Calculated properties

HfNbTi2C4 (space group Pmm2); r²SCAN+SOC; cell volume V (8 atoms): 88.10 Å³
NaBrF6 (space group R-3); SevenNet-l3i5 (machine-learned potential); cell volume V (hexagonal axes, Z = 3): 337.2 Å³; volume per atom: 14.05 Å³